Si3O4 (space group P2_1/c, #14)
functional: rVV10
conventional cell volume (14 atoms): 143.8 Å³

ordered Ba0.5Sr0.5GeS3 (space group P-6m2, #187)
functional: GGA-PBE
conventional cell volume (10 atoms): 235.7 Å³

L12 AlCu3
functional: SevenNet-0 (machine-learned potential)
conventional cell volume (Z = 1): 49.85 Å³

Al
functional: GGA-PBEsol
conventional cell volume: 64.75 Å³
number of atoms in the cell: 4
volume per atom: 16.19 Å³

Pd2SiGe (space group Pmc2_1, #26)
functional: GGA-PBEsol
conventional cell volume: 121.5 Å³
number of formula units Z: 2

Ca2MgVO4 (space group Cmmm, #65)
functional: GGA-PBEsol
remark: not the ground state
conventional cell volume: 185.6 Å³
number of formula units Z: 2

NbCo2Te3 (space group P2_1/m, #11)
functional: rVV10
conventional cell volume: 281.6 Å³
number of atoms in the cell: 12

La2MgIr4As3 (space group P-4m2)
functional: r²SCAN
conventional cell volume: 187.8 Å³
number of atoms in the cell: 10
volume per atom: 18.78 Å³